DFT results

SrY2O4 (Pnma), (010) surface by r2SCAN+rVV10 => surface ionisation potential from a semi-local functional 4.59 eV, surface χ (semilocal DFT) 0.34 eV